Computed values

[r2SCAN] Ca₂IrRuSi₂ (No. 115): electronic density of states N(EF) with SO coupling = 0.44 per eV per atom, E_coh with spin-orbit coupling = 5.14 eV atom⁻¹
[r2SCAN] AgAu₄Sb (No. 65): electronic density of states N(EF) with SO coupling = 0.33 per eV per atom
[r2SCAN+rVV10] CeRb₂Se₄Th (No. 10): electronic density of states N(EF) with SO coupling = 0.67 per eV per atom
[r2SCAN] GaPt₆Sb (No. 123): electronic density of states N(EF) with SO coupling = 0.44 per eV per atom
[r2SCAN] Hf2BBi (R-3m): electronic density of states N(EF) with SO coupling = 0.58 per eV per atom
[r2SCAN] GeIrLa (No. 109): electronic density of states N(EF) with SO coupling = 0.40 per eV per atom
[r2SCAN+rVV10] NpPa₂Rb₃Te₆ (No. 12): electronic density of states N(EF) with SO coupling = 0.40 per eV per atom
[r2SCAN] GeIrLaSi₂ (No. 107): electronic density of states N(EF) with SO coupling = 0.27 per eV per atom
[r2SCAN] Pr₃Sn₅ (No. 63): electronic density of states N(EF) with SO coupling = 0.63 per eV per atom
[r2SCAN+rVV10] Ag₂CdGeTe₄ (No. 121): electronic density of states N(EF) with SO coupling = 0.007 per eV per atom
[r2SCAN] FeMoTa (No. 129): electronic density of states N(EF) with SO coupling = 0.54 per eV per atom
[r2SCAN] BiO₂SrU (No. 107): electronic density of states N(EF) with SO coupling = 0.47 per eV per atom